Within BEEF-vdW, Ag$_{2}$PdBa (R$\bar{3}$m) is found to have a cell volume V (hexagonal axes, Z = 3) of 328.7 Å³.